Q: What does DFT-HSE06 give for KB₃H₈ (potassium octahydridotriborate) (space group #63)?
A: The calculated band gap is 7.00 eV.

Task: estimate the DFT-HSE06 result for CSi₅ (space group #155) ((0001) biaxial strain, ε∥ = +1%, ε⊥ = 0).
Answer: calculated band gap 0.78 eV

Task: estimate the DFT-HSE06 result for CaIrPtSiGe (space group #25) (superlattice period 1 + 1).
Answer: calculated band gap 0.00 eV

Task: estimate the DFT-r2SCAN result for Sc4Rh2PdSn (space group R-3m).
Answer: calculated band gap 0.00 eV